When orthorhombic ZnRhZr2 (Amm2) is calculated with r2SCAN, the shortest Rh–Zn bond length is 2.71 Å and the shortest Zr–Rh bond length is 2.74 Å.
We ran r2SCAN on cubic SnRhNb6 (Pm-3) and found that its dNN(Nb–Nb) is 2.53 Å, its shortest Nb–Rh bond length is 2.90 Å and its shortest Nb–Sn bond length is 2.94 Å.
We ran r2SCAN+rVV10 on NaGaCl4 (P212121) and found that its shortest Ga–Cl bond length is 2.18 Å and its shortest Na–Cl bond length is 2.77 Å.
When monoclinic VHfLi4O6 (C2) is calculated with r2SCAN+U, the shortest V–O bond length is 1.88 Å, the shortest Li–O bond length is 2.03 Å and the shortest Hf–O bond length is 2.05 Å.
We ran r2SCAN on Sc5MgCu6 (Immm) and found that its shortest Sc–Cu bond length is 2.74 Å and its shortest Mg–Cu bond length is 2.84 Å.
We ran r2SCAN on orthorhombic Ni4Sc3As4 (Immm) and found that its shortest Ni–As bond length is 2.34 Å and its shortest Sc–As bond length is 2.73 Å.
We ran r2SCAN on VFe4Ga3 (Fmmm) and found that its shortest Fe–Ga bond length is 2.52 Å and its shortest V–Fe bond length is 2.53 Å.
We ran r2SCAN on monoclinic Ca2UO5 (dicalcium uranate) (P2_1/c) and found that its shortest U–O bond length is 1.96 Å and its shortest Ca–O bond length is 2.26 Å.